Calculated properties

formula	symmetry	theory	result
Sc3Tl2InTe6	C2/m, No. 12	GGA-PBEsol	cell volume V (Z = 2) 714.6 Å³; volume per atom 29.78 Å³
Y2MgGa2	P4/mbm	r²SCAN	cell volume V 233.4 Å³; number of formula units Z 2
V3S2	R32, No. 155	LDA	cell volume V (hexagonal axes) 203.7 Å³; number of atoms in the cell 15
L12 HfRh3	-	r2SCAN+rVV10	cell volume V 59.56 Å³; number of formula units Z 1; volume per atom 14.89 Å³
MgWPd6	P4/mmm	LAK	cell volume V (8 atoms) 128.1 Å³
niobium phosphide	P-6m2, No. 187	r2SCAN+SOC	cell volume V (Z = 1) 32.03 Å³
Ti7Nb2C6Sb2	C2/m	r²SCAN	cell volume V (34 atoms) 467.5 Å³
ordered PbZr0.5Ti0.5O3	P4mm, No. 99	GGA-PBE	cell volume V 143.3 Å³; number of atoms in the cell 10
UWN4	P4/mmm	r2SCAN+SOC	cell volume V (Z = 1) 65.28 Å³; volume per atom 10.88 Å³
ordered In0.5Ga0.5P	P-4m2, No. 115	r²SCAN	cell volume V (8 atoms) 183.1 Å³
Nd2Co3Si5	Ibam, No. 72	GGA-PBE	cell volume V 626.4 Å³; number of atoms in the cell 40
V2MoWS8	Pmm2, No. 25	r2SCAN+D3(BJ)	cell volume V 210.0 Å³; number of formula units Z 1; volume per atom 17.50 Å³